Calculated properties

[DFT-r2SCAN] LiIO3 (100) surface in Pnma: surface energy per unit area = 0.36 J/m^2
[DFT-r2SCAN] ThCr2Si2-type SrPd2Sb2 (001) surface, top layer half a plane of Sr, then Sb: surface energy per unit area = 0.76 J/m^2
[DFT-r2SCAN] Ag2BiZn2AlTe2O12 (001) surface in I41/acd (remark: may be polar): surface energy per unit area = 1.05 J/m^2
[r2SCAN+rVV10] La3HfBi5 (0001) surface in P63/mcm, top layer half a plane of HfBi2, then La3Bi3: surface energy per unit area = 1.02 J/m^2
[PET-OMAD-S (machine-learned potential)] K2HgCl4 (010) surface in C2/m, 8.3 Å film: surface energy per unit area = 0.14 J/m^2
[DFT-r2SCAN] Ba3Gd2O7 (101) surface in I4/mmm, top layer half a plane of Ba, then O: surface energy per unit area = 0.74 J/m^2
[DFT-r2SCAN] LaPdAuIn (11-20) surface in R3m, 4.7 Å film: surface energy per unit area = 0.92 J/m^2
[DFT-r2SCAN] Cu2GeTe3 (100) surface in Cc: surface energy per unit area = 0.35 J/m^2